ordered Mg0.2Zn0.8S (space group P3m1) / r²SCAN / incompressibility 74 GPa
PdIn2O4 (space group P21/c) / r2SCAN+rVV10 / incompressibility 165 GPa
half-Heusler TiIrSb / r²SCAN / incompressibility 173 GPa
Ag3CuS2 (space group I41/a) / r²SCAN / incompressibility 43 GPa
MgIr4Zn8 (space group I4/mmm) / r²SCAN / incompressibility 137 GPa
TlLaSe2 (space group R-3m) / r2SCAN+rVV10 / incompressibility 41 GPa
TiTaNb3 (space group C2/m) / r²SCAN / incompressibility 167 GPa
Zr6Sb2N (space group C2/m) / r²SCAN / incompressibility 129 GPa